Simulation summary

r2SCAN predicts that Zr₄AlCdC₂ (P-6m2) has a formation enthalpy of -0.72 eV atom⁻¹. r2SCAN gives TiTaAu₄ (P4/mmm) a formation enthalpy of -0.23 eV atom⁻¹. r2SCAN predicts that In6NSbP2As2 (Cm) has a formation enthalpy of -0.18 eV atom⁻¹. r2SCAN+rVV10 gives Rh₃P₃I₄Cl₂ (Cm) (remark: doubtful: it includes the strain energy of another functional's geometry) a formation enthalpy of -0.67 eV atom⁻¹. r2SCAN predicts that LaPd₆Zn (P4/mmm) has a formation enthalpy of -0.54 eV atom⁻¹. r2SCAN predicts that ScGa₂N₃ (Imm2) has a formation enthalpy of -0.90 eV atom⁻¹. r2SCAN gives calcium zinc oxysulfide (P6₃mc) a formation enthalpy of -2.10 eV atom⁻¹. r2SCAN+U+rVV10 gives Mn(NH₃)₂Br₂ (C2/m) a formation enthalpy of -0.70 eV atom⁻¹. Measurements on Mn(NH3)2Br2 (phase not stated) find a formation enthalpy of -154.7 kcal/mol (single crystal, 298.15 K). BEEF-vdW gives LaPdInGa2 (I-4m2) a formation enthalpy of -0.61 eV atom⁻¹. r2SCAN gives IrRh7 (Fm-3m) a formation enthalpy of -0.01 eV atom⁻¹. mBEEF gives CuHg2BSe4 (I-4) a formation enthalpy of -0.15 eV atom⁻¹. r2SCAN predicts that Ba₆Ge₂F (P2₁/c) has a formation enthalpy of -1.04 eV atom⁻¹.